Calculated properties

LDA gives TaSn₂S₆ [P3̄m1] a volume of the unit cell (9 atoms) of 181.4 Å³ and a volume per atom of 20.15 Å³.